Simulation summary

At the r²SCAN level, CeNiAl4 (space group Cmcm) shows a magnetic moment per formula unit of 0.00 μB.
According to GGA-PBEsol, NbWCo10 (space group P312) (remark: another spin order may be lower) has a magnetic moment per formula unit of 9.00 μB.
At the r2SCAN+U level, Li3NiMnO5 (space group P2/c) shows a magnetic moment per formula unit of 0.00 μB.
At the r²SCAN level, Rb2CrCl4 (space group I4/mmm) shows a magnetic moment per formula unit of 4.00 μB.
At the r²SCAN level, FeCo3Al2 (space group P-3m1) shows a magnetic moment per formula unit of 5.11 μB.
At the r²SCAN level, Mg3ZrO5 (space group Cmcm) shows a magnetic moment per formula unit of 0.00 μB.
At the r²SCAN level, Mn6Te5S (space group R32) (remark: not the ground state; doubtful: it relaxed to a cell whose proportions differ from the given one's by over 8%) shows a magnetic moment per formula unit of 29.81 μB.
According to HSEsol, KNaAl2S4 (space group C2) has a magnetic moment per formula unit of 0.00 μB.
According to r²SCAN, LaAgTi2O6 (space group R32) has a magnetic moment per formula unit of 0.00 μB.
At the r2SCAN+rVV10 level, CsTlBi2S4 (space group R-3m) shows a magnetic moment per formula unit of 0.00 μB.
At the LAK level, double perovskite Pb2FeMoO6 (remark: doubtful) shows a magnetic moment per formula unit of 4.0 μB.
According to GGA-PBE, Ba2FeTaO6 (space group Fm-3m) (remark: other calculations of this phase find no net moment) has a magnetic moment per formula unit of 5.00 μB.
According to r2SCAN+U, cubic double perovskite Sr2CrReO6 has a magnetic moment per formula unit of 1.0 μB.
According to r2SCAN+U, LaWBO6 (space group P2_1) has a magnetic moment per formula unit of 0.00 μB.
At the GGA-PBE level, AuCuFe2As2 (space group P-4m2) (remark: another spin order may be lower) shows a magnetic moment per formula unit of 4.32 μB.
At the AM05 level, V3Mn6Zn2Cd (space group Cmmm) (remark: doubtful; another spin order may be lower) shows a magnetic moment per formula unit of 10.81 μB.
At the GGA-PBEsol level, Mg5Rh6As6 (space group Im-3m) shows a magnetic moment per formula unit of 0.00 μB.
At the r²SCAN level, SbFeO3 (space group Pm) (remark: not the ground state) shows a magnetic moment per formula unit of 5.0 μB.
At the GGA-PBEsol level, Y4BiTe3 (space group I4/mmm) shows a magnetic moment per formula unit of 0.00 μB.
At the r2SCANh level, BiGa26N27 (space group Fm-3m) shows a magnetic moment per formula unit of 0.00 μB.
At the r²SCAN level, L10 FePt (space group P4/mmm) shows a magnetic moment per formula unit of 3.6 μB.
At the r2SCAN+rVV10 level, La6NiCl11 (space group C2/m) shows a magnetic moment per formula unit of 1.00 μB.
According to GGA-PBEsol, Fe4Co (space group I4/m) has a magnetic moment per formula unit of 11.42 μB.
According to GGA-PBE, Li2Hg2In (space group I4mm) has a magnetic moment per formula unit of 0.00 μB.
According to GGA-PBEsol, MnFe2Co (space group P4mm) (remark: another spin order may be lower) has a magnetic moment per formula unit of 7.83 μB.
According to LDA (VWN), FePtPdNi (space group Pmmm) has a magnetic moment per formula unit of 4.58 μB.
According to HSE, TaNb3Mn2 (space group Fmm2) (remark: another spin order may be lower) has a magnetic moment per formula unit of 3.24 μB.
At the r2SCAN+D4 level, YGeTe4 (space group P4/nmm) shows a magnetic moment per formula unit of 0.00 μB.
According to r²SCAN, Y5AgAlBi (space group Fmmm) has a magnetic moment per formula unit of 0.00 μB.
At the r²SCAN level, YAu2Ge2 (space group I4/mmm) shows a magnetic moment per formula unit of 0.00 μB.
According to r²SCAN, Ca2ZnWO6 (space group P21/c) has a magnetic moment per formula unit of 0.00 μB.
At the r2SCAN+rVV10 level, CoSb2-type RhP2 shows a magnetic moment per formula unit of 0.00 μB.